Task: estimate the DFT-r2SCAN result for BeCO3 (P4122, #91).
Answer: elastic shear modulus 30 GPa and Young's modulus 79 GPa

Q: What does DFT-PBEsol give for Ta2Ru4NiPt (P4/mmm) (on the lattice of Ta2Ru4CoNi)?
A: The D(E) averaged from about 0.2 eV below to about 0.2 eV above E_F is 0.780 states/eV per atom.

Q: What does DFT-r2SCAN give for Ni2YSi2 (I4/mmm, #139)?
A: The elastic shear modulus is 78.4 GPa, the Young's modulus is 199 GPa, the Poisson ratio is 0.27, the ρ is 5.89 g/cm3, the bulk modulus is 146 GPa and the universal anisotropy index A^U is 0.19.

Q: What does DFT-r2SCAN give for SrPd4Ag8 (I4/mmm)?
A: The Sr 4d projected DOS at the Fermi level (states/eV per Sr atom) is 0.24, the Pd 4d projected DOS at the Fermi level (states/eV per Pd atom) is 0.24 and the Ag 4d projected DOS at the Fermi level (states/eV per Ag atom) is 0.041.